Simulation summary

According to PET-OMat-S (machine-learned potential), Sr2CaIn2As4 (C2/m) has a cell volume of 537.9 Å³ and a number of formula units Z of 2.